DFT results

Q: What does PBE give for Ca2Hg2CTe (No. 174)?
A: The volume of the conventional unit cell is 442.4 Å³ and the number of atoms in the cell is 18.

Q: What does EAM (force field) give for TiTa2Mo (No. 71)?
A: The volume of the unit cell is 137.3 Å³, the number of formula units Z is 2 and the volume per atom is 17.17 Å³.

Task: estimate the PBEsol result for Sn3Ge2Si7 (No. 8).
Answer: cell volume V 565.9 Å³ and number of atoms in the cell 24

Q: What does r2SCAN+U give for K4Fe3F12 (R-3m)?
A: The cell volume (hexagonal axes) is 799.1 Å³ and the number of formula units Z is 3.

Task: estimate the PBEsol result for Sc3InS6 (Cmc21).
Answer: volume of the unit cell (40 atoms) 795.1 Å³

Q: What does r2SCAN give for AuInSb (No. 107)?
A: The cell volume V is 140.0 Å³ and the number of atoms in the cell is 6.

Task: estimate the r2SCAN result for MgMo3S4 (No. 2).
Answer: volume of the unit cell 283.7 Å³ and number of formula units Z 2

Q: What does LDA give for half-Heusler LiCdN (F-43m)?
A: The unit cell volume is 144.6 Å³ and the number of atoms in the cell is 12.